Computed values

## V<sub>4</sub>KO<sub>10</sub> (Cmcm)
revPBE+D3 results
cell volume V (60 atoms): 802.8 Å³
volume per atom: 13.38 Å³

## Pb5SSeTe3 (I4mm)
DFT (PBE) results
cell volume V: 657.0 Å³
number of formula units Z: 2
volume per atom: 32.85 Å³

## TlSbO<sub>3</sub> (R-3)
r2SCAN meta-GGA results
cell volume V (hexagonal axes, Z = 6): 437.5 Å³

## CsTlLu2Se4 (P2/m)
HSEsol results
cell volume V (Z = 1): 230.5 Å³
volume per atom: 28.81 Å³

## Zr<sub>4</sub>BaN<sub>6</sub> (C2/c)
r2SCAN meta-GGA results
cell volume V (Z = 4): 686.0 Å³
volume per atom: 15.59 Å³

## LiCu<sub>2</sub>Au (I-4m2)
PET-MAD-S 1.6 (machine-learned potential) results
cell volume V (Z = 2): 105.5 Å³
volume per atom: 13.18 Å³

## Mn2GaB6 (R-3m)
DFT (PBEsol) results
cell volume V (hexagonal axes, Z = 3): 218.1 Å³

## Ti<sub>2</sub>WNbO<sub>8</sub> (Immm)
DFT-LDA results
cell volume V (24 atoms): 258.1 Å³
volume per atom: 10.75 Å³

## Ga<sub>2</sub>Cu<sub>5</sub>S<sub>7</sub> (C2)
r2SCAN meta-GGA results
cell volume V: 505.1 Å³
number of formula units Z: 2

## ZrSi<sub>4</sub>C<sub>5</sub> (I-4)
DFT (PBEsol) results
cell volume V: 227.1 Å³
number of formula units Z: 2
volume per atom: 11.36 Å³

## Ni<sub>2</sub>LaSi (R-3m)
DFT-LDA results
cell volume V (hexagonal axes, Z = 3): 198.8 Å³

## C<sub>4</sub>H<sub>11</sub>NO<sub>2</sub>Te (Pmn2<sub>1</sub>)
r²SCAN+D3(BJ) results
remark: doubtful
cell volume V: 342.2 Å³
number of formula units Z: 2
volume per atom: 9.006 Å³